| Crystal | Symmetry | Method | Shear modulus G [GPa] | E [GPa] | Poisson ratio | ρ_calc [g cm⁻³] | Modulus of hydrostatic compression [GPa] | Universal anisotropic index |
|---|---|---|---|---|---|---|---|---|
| MgZr2Ni9 | P4/mmm | DFT-r2SCAN | 86.1 | 222 | 0.29 | 8.17 | 173 | 0.39 |